[HSE06, on the structure from r2SCAN+rVV10] indium tin chloride (InSn₂Cl₅) (P2₁/c): electronic permittivity in HSE06 = 4.74
[HSE06, on the structure from r2SCAN+rVV10] SrSi₂B₂O₈ (Pnma): electronic permittivity in HSE06 = 2.63
[HSE06, on the structure from r2SCAN] barium chlorite (Ba(ClO₂)₂) (C2/m): electronic permittivity in HSE06 = 2.81
[HSE06, on the structure from r2SCAN] strontium thiocyanate (Sr(SCN)₂) (C2/m): electronic permittivity in HSE06 = 3.12
[HSE06, on the structure from r2SCAN] Pb7O4(BO3)Br3 (C2/c): electronic permittivity in HSE06 = 4.78
[HSE06, on the structure from r2SCAN] Pb(SCN)2 (P-4m2): electronic permittivity in HSE06 = 4.46
[HSE06, on the structure from r2SCAN] MgNb2O6 (P-3): electronic permittivity in HSE06 = 4.20
[HSE06, on the structure from HSE06] lithium strontium calcium fluoride (Li₂SrCaF₆) (Cm): electronic permittivity in HSE06 = 2.16